Calculated properties

[r2SCAN] CdKRbO2 in I4mm: volume of the unit cell (Z = 2) = 229.9 Å³, volume per atom = 22.99 Å³
[r²SCAN+D3(BJ)] InSbCl6 in P312: cell volume = 227.6 Å³, number of atoms in the cell = 8
[HSE06] BaSrTiS4 in P21/m: unit cell volume = 383.6 Å³, number of atoms in the cell = 14, volume per atom = 27.40 Å³
[r²SCAN+D4] TeSeO4 in P4_2/m: conventional cell volume = 365.0 Å³, number of formula units Z = 4
[r2SCAN] MgRhSi in Pnma: cell volume V (12 atoms) = 183.7 Å³
[LDA] VF3 in C2/m: unit cell volume = 194.1 Å³, number of formula units Z = 4
[MACE-MPA-0 (machine-learned potential)] Hf2Ta3Nb2C7 in I4mm: volume of the unit cell (28 atoms) = 324.8 Å³
[r²SCAN+U] RhCu3Ba2F12 in R-3m: conventional cell volume (hexagonal axes) = 785.2 Å³, number of formula units Z = 3
[vdW-DF2] dichromium nitride in P-31m: unit cell volume (Z = 3) = 95.22 Å³
[TPSS] rutile SnO2 in P42/mnm: volume of the conventional unit cell (6 atoms) = 74.23 Å³
[PBEsol] GaAl2N2As in P3m1: unit-cell volume (6 atoms) = 82.22 Å³, volume per atom = 13.70 Å³
[r2SCAN] Cu3Ba2O6 in Fmmm: unit cell volume (Z = 8) = 1344 Å³
[LAK] Cu3SbS4 in I-43m: volume of the unit cell (Z = 2) = 312.3 Å³
[HSE06] CuKO in I4/mmm: unit cell volume (24 atoms) = 481.9 Å³
[PET-OMat-S (machine-learned potential)] chromium antimonide in Cmcm: conventional cell volume = 164.1 Å³, number of atoms in the cell = 8, volume per atom = 20.52 Å³
[PET-OMAD-S+D3(BJ) (machine-learned potential)] Sr6N2BiAs in Fm-3m: cell volume V (Z = 4) = 1018 Å³